Simulation summary

When BaSrCa2Pt (P4/mmm) is calculated with r2SCAN, the nearest neighbours (Ca–Pt) is 2.89 Å, the nearest neighbours (Ba–Pt) is 3.09 Å and the nearest neighbours (Ba–Sr) is 4.09 Å.
When I at the Te position (ITe) in 3R-MoTe2 (#160) (under growth conditions most conducive to the defect, on the 3a site at (0, 0, 0.42)) is calculated with r2SCAN+rVV10 with HSE06 band edges (remark: further charges may be stable), the formation energy with Fermi level at valence band top (charge +1) is 0.92 eV and the formation energy with Fermi level at valence band top (charge 0) is 2.01 eV.
We ran r2SCAN+DMFT at 600 K with a fixed double counting on Fe2PdSb6 (#58) (double counting: fixed, bands: r2scan, kelvin: 600) and found that its magnetic ions' share of the states at the poorer edge of the gap by DMFT, taken as 0 if there is no gap or a wide band sets it is 0.00 %.
When LaZnGa2 (#62) is calculated with r2SCAN, the resistivity times mean free path along worst axis is 40.7 ×10⁻¹⁶ Ω m².
When V4NiGa (#65) is calculated with r2SCAN, the absorption of a small sphere in water (400 to 700 nm) is 12 μm²/μm³ and the absorption of a small sphere in water (700 to 1350 nm) is 4.2 μm²/μm³.
When Hg3CrO2F6 (#12) is calculated with r2SCAN+U+rVV10, the electron mass within layers is 30 m_e, the electron density of states mass is 15 m_e, the effective density of conduction states at 300 K is 1.5e+21 per cm³, the distance to the next conduction band of its spin is 0.76 eV, the hole mass is 4.7 m_e and the hole mass within layers is 4.6 m_e.
When LuB2C2 (P4/mbm) (+1.5% shear strain between [110] and [001]) is calculated with PET-MAD-S 1.6 (machine-learned potential), the energy relative to the unstrained cell is 0.452 meV/atom and the shear stress is 0.988 GPa.
We ran r2SCAN shifted to the HSE06 gap on SrTaO2N (#31) and found that its calculated onset above band gap is 0.22 eV, its onset of direct absorption at 10 per μm is 3.64 eV, its direct absorption at 589 nm is 0.00 per μm and its efficiency of an ideal solar cell 0.5 μm thick by direct absorption is 13.7 %.
When Na2NiMnO4 (P2/m) is calculated with r2SCAN+U, the energy of formation is -1.78 eV/atom.
When La3Pt2Zn9 (#71) is calculated with r2SCAN, the nearest neighbours (Zn–Zn) is 2.58 Å, the nearest neighbours (Pt–Zn) is 2.60 Å and the nearest neighbours (La–Zn) is 3.08 Å.
When EuScGe2O7 (C2) is calculated with r2SCAN, the field gradient Vzz (Sc) is -3.31 ×10²¹ V/m², the field gradient's asymmetry (Sc) is 0.45, the quadrupole coupling size (Sc) is 17.6 MHz, the highest NQR line (Sc) is 3.70 MHz, the field gradient Vzz (Ge) is 6.44 ×10²¹ V/m² and the field gradient's asymmetry (Ge) is 0.36.
When Sr2ZnSeO6 (#225) is calculated with PBEsol, the shear modulus (Hill average) is 78.51 GPa, the Young's modulus (Hill average) is 199.4 GPa, the elastic constant C11 is 226.4 GPa, the elastic constant C12 is 103.3 GPa, the elastic constant C44 is 92.38 GPa and the highest zone-centre vibration of the computed cell is 706.2 cm⁻¹.